Computed values

Sc₃NbO (#221) / r2SCAN / unit-cell volume (5 atoms): 86.85 Å³